Simulation summary

According to r²SCAN, at 300 K with vibrations, Ge₂IrLu₂ (space group C2/m) has a r2SCAN volume at 300 K including vibrational effects of 19.71 Å³/atom.